Calculated properties

LiCo2O4 (Imma) (element: Co) was studied in PBEsol+U+V (U and V by linear response), where its largest moment of an atom by PBEsol+U+V equals 1.28 μB.
SrNiO2 (Cmcm) (element: Ni) was studied in PBEsol+U+V (U and V by linear response), where its largest moment of an atom by PBEsol+U+V equals 0.00 μB.